Simulation summary

formula; symmetry; functional; result
trigonal SrZrTeO6; #149; r²SCAN; "lowest optical phonon at the zone centre (negative if imaginary) 91.22 cm⁻¹; mean electronic relative permittivity 3.411; long-wavelength refractive index (mean over directions) 1.847; birefringence (extraordinary less ordinary index) -0.233"
hexagonal Na2LiAu3; #194; r²SCAN; states at the Fermi level 0.25 per eV per atom